Simulation summary

Q: What does r2SCAN+rVV10 give for Ca$_5$SrTe$_6$ in C2/m?
A: The conduction-band density-of-states effective mass is 0.93 m_e, the N$_c$ at 300 K is 2.3e+19 cm⁻³, the spacing of the two lowest CBs is 0.51 eV, the hole effective mass m$_h$* is 0.61 m_e, the DOS effective mass m*$_{DOS}$ (holes) is 1.1 m_e and the valence-band effective DOS at 300 K is 2.8e+19 cm⁻³.

Task: estimate the r2SCAN+U result for spinel Fe$_2$CoO$_4$.
Answer: conduction-band density-of-states effective mass 1.5 m_e, N$_c$ at 300 K 4.6e+19 cm⁻³, energy offset of the next same-spin conduction band 0.00 eV, energy of the opposite-spin conduction band minimum above the CBM 2.23 eV, hole effective mass m$_h$* 1.8 m_e and DOS effective mass m*$_{DOS}$ (holes) 2.3 m_e

Q: What does r2SCAN give for Sn$_2$CaF$_{11}$ in Ibam?
A: The conduction-band density-of-states effective mass is 20 m_e, the N$_c$ at 300 K is 2.2e+21 cm⁻³, the energy offset of the next same-spin conduction band is 0.00 eV, the energy of the opposite-spin conduction band minimum above the CBM is 2.82 eV, the hole effective mass m$_h$* is 3.1 m_e and the DOS effective mass m*$_{DOS}$ (holes) is 4.6 m_e.

Task: estimate the r2SCAN+rVV10 result for C$_{12}$H$_{13}$Br$_2$OP in Cc.
Answer: conduction-band density-of-states effective mass 6.5 m_e, N$_c$ at 300 K 4.2e+20 cm⁻³, spacing of the two lowest CBs 0.00 eV, hole effective mass m$_h$* 13 m_e, DOS effective mass m*$_{DOS}$ (holes) 9.9 m_e and valence-band effective DOS at 300 K 7.8e+20 cm⁻³

Task: estimate the r2SCAN result for zircon VLuO$_4$.
Answer: conduction-band density-of-states effective mass 1.2 m_e, N$_c$ at 300 K 3.4e+19 cm⁻³, spacing of the two lowest CBs 0.50 eV, hole effective mass m$_h$* 5.7 m_e, DOS effective mass m*$_{DOS}$ (holes) 7.4 m_e and valence-band effective DOS at 300 K 5e+20 cm⁻³

Task: estimate the r2SCAN+U result for CoSn(SO4)2 in P-1.
Answer: conduction-band density-of-states effective mass 33 m_e, N$_c$ at 300 K 4.8e+21 cm⁻³, energy offset of the next same-spin conduction band 0.72 eV, hole effective mass m$_h$* 3.3 m_e, DOS effective mass m*$_{DOS}$ (holes) 4.2 m_e and valence-band effective DOS at 300 K 2.2e+20 cm⁻³

Q: What does r2SCAN+rVV10 give for CsMg4SbP2 in P4/mmm?
A: The conduction-band density-of-states effective mass is 0.36 m_e, the N$_c$ at 300 K is 5.4e+18 cm⁻³, the spacing of the two lowest CBs is 0.96 eV, the hole effective mass m$_h$* is 2.1 m_e, the DOS effective mass m*$_{DOS}$ (holes) is 4.8 m_e and the valence-band effective DOS at 300 K is 2.7e+20 cm⁻³.

Task: estimate the r2SCAN+rVV10 result for C$_{23}$H$_{38}$N$_2$O in C2.
Answer: conduction-band density-of-states effective mass 1.4 m_e, N$_c$ at 300 K 4.2e+19 cm⁻³, spacing of the two lowest CBs 0.12 eV, hole effective mass m$_h$* 27 m_e, DOS effective mass m*$_{DOS}$ (holes) 12 m_e and valence-band effective DOS at 300 K 1e+21 cm⁻³

Q: What does r2SCAN+rVV10 give for AgPSe4 in P-1?
A: The conduction-band density-of-states effective mass is 2.2 m_e, the N$_c$ at 300 K is 8.5e+19 cm⁻³, the spacing of the two lowest CBs is 0.09 eV, the hole effective mass m$_h$* is 2.0 m_e, the DOS effective mass m*$_{DOS}$ (holes) is 3.7 m_e and the valence-band effective DOS at 300 K is 1.8e+20 cm⁻³.

Task: estimate the r2SCAN+rVV10 result for IrCuRbBr$_6$ in C2.
Answer: conduction-band density-of-states effective mass 5.6 m_e, N$_c$ at 300 K 3.3e+20 cm⁻³, energy offset of the next same-spin conduction band 1.85 eV, energy of the opposite-spin conduction band minimum above the CBM 1.87 eV, hole effective mass m$_h$* 7.3 m_e and DOS effective mass m*$_{DOS}$ (holes) 6.5 m_e

Task: estimate the r2SCAN result for GeSe$_2$O$_6$ in Pa$\bar{3}$.
Answer: conduction-band density-of-states effective mass 0.44 m_e, N$_c$ at 300 K 7.2e+18 cm⁻³, spacing of the two lowest CBs 1.14 eV, hole effective mass m$_h$* 11 m_e, DOS effective mass m*$_{DOS}$ (holes) 25 m_e and valence-band effective DOS at 300 K 3.2e+21 cm⁻³

Q: What does r2SCAN give for IrRbCs$_2$O$_6$ in Fm$\bar{3}$m?
A: The conduction-band density-of-states effective mass is 2.8 m_e, the N$_c$ at 300 K is 1.2e+20 cm⁻³, the spacing of the two lowest CBs is 0.31 eV, the hole effective mass m$_h$* is 9.5 m_e, the DOS effective mass m*$_{DOS}$ (holes) is 23 m_e and the valence-band effective DOS at 300 K is 2.8e+21 cm⁻³.

Q: What does r2SCAN+rVV10 give for C$_{10}$H$_{14}$Cl$_2$F$_5$N$_3$Ti in C2/c?
A: The conduction-band density-of-states effective mass is 14 m_e, the N$_c$ at 300 K is 1.3e+21 cm⁻³, the spacing of the two lowest CBs is 0.00 eV, the hole effective mass m$_h$* is 3.9 m_e, the DOS effective mass m*$_{DOS}$ (holes) is 6.4 m_e and the valence-band effective DOS at 300 K is 4e+20 cm⁻³.

Q: What does r2SCAN give for In$_4$K$_{14}$O$_{13}$ in P2$_1$/c?
A: The conduction-band density-of-states effective mass is 0.43 m_e, the N$_c$ at 300 K is 7.1e+18 cm⁻³, the spacing of the two lowest CBs is 0.00 eV, the hole effective mass m$_h$* is 25 m_e, the DOS effective mass m*$_{DOS}$ (holes) is 18 m_e and the valence-band effective DOS at 300 K is 1.9e+21 cm⁻³.

Task: estimate the r2SCAN result for Ag$_6$Se$_2$S in C2/c.
Answer: conduction-band density-of-states effective mass 0.38 m_e, N$_c$ at 300 K 5.8e+18 cm⁻³, spacing of the two lowest CBs 0.45 eV, hole effective mass m$_h$* 0.42 m_e, DOS effective mass m*$_{DOS}$ (holes) 0.49 m_e and valence-band effective DOS at 300 K 8.7e+18 cm⁻³

Task: estimate the r2SCAN+U result for SnMnZnO$_4$ in P4$_1$22.
Answer: conduction-band density-of-states effective mass 0.28 m_e, N$_c$ at 300 K 3.7e+18 cm⁻³, energy offset of the next same-spin conduction band 2.48 eV, hole effective mass m$_h$* 6.6 m_e, DOS effective mass m*$_{DOS}$ (holes) 11 m_e and valence-band effective DOS at 300 K 8.7e+20 cm⁻³

Q: What does r2SCAN+rVV10 give for LiPb2BiSe4 in P2/m?
A: The conduction-band density-of-states effective mass is 0.14 m_e, the N$_c$ at 300 K is 1.4e+18 cm⁻³, the spacing of the two lowest CBs is 0.54 eV, the hole effective mass m$_h$* is 0.58 m_e, the DOS effective mass m*$_{DOS}$ (holes) is 1.3 m_e and the valence-band effective DOS at 300 K is 3.9e+19 cm⁻³.

Task: estimate the r2SCAN+rVV10 result for YGdRb$_2$Se$_4$ in P$\bar{3}$m1.
Answer: conduction-band density-of-states effective mass 1.2 m_e, N$_c$ at 300 K 3.1e+19 cm⁻³, energy offset of the next same-spin conduction band 0.03 eV, hole effective mass m$_h$* 0.95 m_e, DOS effective mass m*$_{DOS}$ (holes) 2.8 m_e and valence-band effective DOS at 300 K 1.2e+20 cm⁻³

Q: What does r2SCAN+U give for Cr$_2$PdAg$_2$O$_6$ in C2/m?
A: The conduction-band density-of-states effective mass is 2.0 m_e, the N$_c$ at 300 K is 7.2e+19 cm⁻³, the energy offset of the next same-spin conduction band is 0.42 eV, the hole effective mass m$_h$* is 3.2 m_e, the DOS effective mass m*$_{DOS}$ (holes) is 3.2 m_e and the valence-band effective DOS at 300 K is 1.5e+20 cm⁻³.

Q: What does r2SCAN+rVV10 give for Li2TlAg3Br6 in C2/m?
A: The conduction-band density-of-states effective mass is 1.1 m_e, the N$_c$ at 300 K is 2.7e+19 cm⁻³, the spacing of the two lowest CBs is 0.54 eV, the hole effective mass m$_h$* is 0.65 m_e, the DOS effective mass m*$_{DOS}$ (holes) is 2.0 m_e and the valence-band effective DOS at 300 K is 7.1e+19 cm⁻³.

Task: estimate the r2SCAN result for La$_3$AsO$_7$ in Cmcm.
Answer: conduction-band density-of-states effective mass 0.78 m_e, N$_c$ at 300 K 1.7e+19 cm⁻³, spacing of the two lowest CBs 1.34 eV, hole effective mass m$_h$* 6.5 m_e, DOS effective mass m*$_{DOS}$ (holes) 8.9 m_e and valence-band effective DOS at 300 K 6.6e+20 cm⁻³

Task: estimate the r2SCAN+rVV10 result for C8H9N5O2S in P-1.
Answer: conduction-band density-of-states effective mass 7.5 m_e, N$_c$ at 300 K 5.2e+20 cm⁻³, spacing of the two lowest CBs 0.01 eV, hole effective mass m$_h$* 5.3 m_e, DOS effective mass m*$_{DOS}$ (holes) 6.1 m_e and valence-band effective DOS at 300 K 3.8e+20 cm⁻³

Task: estimate the r2SCAN result for NiIn2S4 in Imma.
Answer: conduction-band density-of-states effective mass 0.31 m_e, N$_c$ at 300 K 4.3e+18 cm⁻³, energy offset of the next same-spin conduction band 0.00 eV, hole effective mass m$_h$* 1.0 m_e, DOS effective mass m*$_{DOS}$ (holes) 2.1 m_e and valence-band effective DOS at 300 K 7.6e+19 cm⁻³

Q: What does r2SCAN+rVV10 give for C$_{34}$H$_{22}$N$_6$O$_{14}$Zn$_4$ in P$\bar{1}$?
A: The conduction-band density-of-states effective mass is 8.8 m_e, the N$_c$ at 300 K is 6.6e+20 cm⁻³, the spacing of the two lowest CBs is 0.41 eV, the hole effective mass m$_h$* is 17 m_e, the DOS effective mass m*$_{DOS}$ (holes) is 9.4 m_e and the valence-band effective DOS at 300 K is 7.2e+20 cm⁻³.